Pt$_{5}$Sn (space group C2/m); r2SCAN meta-GGA; frequency of the lowest Γ-point optical mode (negative values denote imaginary frequencies): 60.35 cm⁻¹
perovskite Ti$_{3}$AlC, (001) in-plane biaxial strain of +2.4%; HSE06 hybrid DFT; frequency of the lowest Γ-point optical mode (negative values denote imaginary frequencies): 198.7 cm⁻¹
ZrCu$_{2}$Ga (space group Fm-3m); DFT (PBEsol); frequency of the lowest Γ-point optical mode (negative values denote imaginary frequencies): 140.0 cm⁻¹; electron-phonon interaction constant lambda: 0.481; electron mean free path λ (300 K): 5.654 nm
Zr$_{2}$TiZn (space group P4/mmm); HSE06 hybrid DFT; frequency of the lowest Γ-point optical mode (negative values denote imaginary frequencies): 118.3 cm⁻¹